| Crystal | Symmetry | Theory | Remark | Result |
|---|---|---|---|---|
| monoclinic Cu8Fe2O21P4 | C2 | r2SCAN+U | - | net magnetic moment 0.00 μB/formula unit |
| orthorhombic AgGe2P3 | Imm2 | r2SCAN+rVV10 | - | M_tot 0.00 μB per formula unit |
| rhombohedral Co4CuPt2 | R-3m | DFT (r2SCAN) | another spin order may be lower | net moment 8.02 μB/formula unit |
| hexagonal BFeNP | P-6m2 | rev-vdW-DF2 | not the ground state | net magnetic moment 1.36 μB per formula unit |
| orthorhombic CaS4Ta2 | Pnnm | DFT (r2SCAN) | - | total spin moment 0.00 μB per formula unit |
| cubic AsCr3 | Pm-3n | DFT (r2SCAN) | - | net magnetic moment per f.u. 0.00 μB |
| Rb2UNbO6 | Fm-3m | r2SCAN+U | - | net magnetic moment per f.u. 0.00 μB |
| hexagonal NiSbSr | P-6m2 | r2SCAN+rVV10 | - | net moment 0.00 μB/formula unit |